First-principles data

LaRh₂Zn₂B [P4/mmm] was studied in r2SCAN, where its ΔH_f equals -0.62 eV atom⁻¹.
Within r²SCAN+U, Mn₂In₂O₇ [Fd3̄m] is found to have a magnetic moment at the Mn site of 2.68 μB.
Ti2Mn2Sn [Cmmm] was studied in r2SCAN, where its mean atomic volume equals 17.3 Å3/atom.
Within r2SCAN, MgPdBi [F4̄3m] is found to have a modulus of rigidity (G) of 27.4 GPa, a modulus of elasticity in tension of 73.7 GPa, a Poisson's ratio σ of 0.34, a theoretical density of 8.36 g/cm3, an incompressibility K of 78.7 GPa and a universal elastic anisotropy (A_U) of 0.04.
Within strained cells' levels (r²SCAN, without spin-orbit coupling), half-Heusler ScNiSb [F-43m] (temperature: 300, bands: hse06, carriers: holes, doping: 19) is found to have a hole deformation potential of 2.3 eV.
ZrSnTe [P4/nmm] was studied in AM05 (remark: doubtful), where its mean density of states in a window of roughly ±0.2 eV centred on E_F equals 0.212 states/eV per atom.
Within r²SCAN+rVV10, PrTeCl [P4/nmm] (evaluated at temperature T = 600 K) is found to have a phononic part of the thermal conductivity for heat flow along the crystallographic a axis of 2.4 W/mK, a lattice thermal conductivity κ_l in the b direction of 2.4 W/mK and a κ_L along c of 1.9 W/mK.
Within PET-OMat-S (machine-learned potential), CoNi3Cu4 [P-4m2] is found to have a stiffness matrix element C44 of 100.6 GPa, a Voigt-Reuss-Hill Poisson ratio ν_VRH of 0.327, a v_L (polycrystal) of 5.418 km s⁻¹, a transverse elastic wave velocity in the polycrystal of 2.745 km s⁻¹ and a Debye temperature from elastic wave velocities of 408.9 K.
Rb2ZrW3O12 [R-3m] was studied in r2SCAN, where its occupation n_4p per Rb atom equals 6.0, its rubidium 4p band centre (filled states only, valence band top at zero) equals -9.08 eV, its occupation n_4d per Zr atom equals 1.7, its zirconium 4d band centre (filled states only, valence band top at zero) equals -2.71 eV, its occupation n_5d per W atom equals 3.0 and its tungsten 5d band centre (filled states only, valence band top at zero) equals -4.12 eV.
Within r²SCAN+U, KSr₂Ni₂O₆ [C2] is found to have a modulus of rigidity (G) of 58 GPa and a modulus of elasticity in tension of 149 GPa.
Within r²SCAN+rVV10, C7H9Cl4Hg2NO [P-1] is found to have a linear pressure coefficient of E_g of -13.0 meV/GPa, a calculated volume deformation potential of the band gap a_V of 0.21 eV, a calculated a_V (lowest direct gap) of -0.17 eV and an incompressibility K of 15.8 GPa.
SrAu4Si2 [Cmmm] was studied in r2SCAN, where its Drude plasma frequency equals 5.75 eV, its Fermi velocity v_F (rms) equals 7.95 ×10⁵ m/s, its resistivity–mean free path product (ρλ) equals 13.0 ×10⁻¹⁶ Ω m², its ħω_p,min equals 5.46 eV, its largest intraband plasma frequency equals 6.01 eV and its electrical resistivity times electron mean free path (ρ·λ) for transport along the best axis equals 12.4 ×10⁻¹⁶ Ω m².
Within r2SCAN, YAu₂Cd [Fm3̄m] is found to have a mean Bader effective charge Q_B of Y of 1.81 e, a mean Bader effective charge Q_B of Au of -1.05 e and a mean Bader effective charge Q_B of Cd of 0.29 e.
Within r2SCAN, Pt on the Co site in Nb₂Fe₃Co [R3̄m] (1 out of 4) is found to have a lattice constant a of 4.896 angstrom, a cell parameter along the c axis of 12.02 angstrom, a mean dopant-site bond length (CN = 6) of 2.528 angstrom and a volume change per atom of 1.727 %.
Ag3BiTe4 [I-42m] was studied in r²SCAN+rVV10, where its bulk modulus equals 45 GPa.
Within r2SCAN, the (100) surface of Rb2Cu2TiS4 [P42/mcm] (ending in half a plane of Cu over Rb, from the bulk band edges) is found to have a surface EA of 1.87 eV.
Within r2SCAN, TiMnRu₂ [P4/mmm] is found to have a bulk modulus of 218 GPa.
ZnNi₄O₅ [C2/m] was studied in r²SCAN+U, where its stiffness coefficient c44 equals 95.2 GPa, its stiffness coefficient c55 equals 102 GPa, its stiffness coefficient c66 equals 108 GPa, its stiffness coefficient c15 equals -3.0 GPa, its stiffness coefficient c25 equals -7.6 GPa and its stiffness coefficient c35 equals 13.1 GPa.
Within r²SCAN with HSE06 band edges, Tb on the Cu site in Cu₃NbSe₂S₂ [Cmm2] (4c position, (x, y, z) = (0.25, 0.25, 0.48), growth chemical potentials minimizing the defect's E_form) (remark: further charges may be stable) is found to have a formation energy ΔE_f with the Fermi level at the center of the bandgap of 3.29 eV.
Within r²SCAN+U, Sm2Co(SO4)2(TeO3)2 [P-1] is found to have a stiffness coefficient c45 of 3.6 GPa, a stiffness coefficient c46 of -4.6 GPa and a stiffness coefficient c56 of 9.3 GPa.
Within SevenNet-0 (machine-learned potential), CaMgYWO₆ [Cm] is found to have a mean atomic volume of 13.0 Å3/atom.
ReInAl₂ [I4/mmm] (in the unit cell of MnInAl₂) was studied in HSE06, where its lowest zone-center optical phonon frequency (negative if imaginary) equals -83.27 cm^-1.
Within PBEsol, SrCa₂F₆ [P3̄1m] is found to have a lowest zone-center optical phonon frequency (negative if imaginary) of 75.01 cm^-1.
Within r2SCAN, Cr₃GaN [P4̄m2] is found to have a largest spin magnetic moment in an atom-centered sphere of 2.43 μB.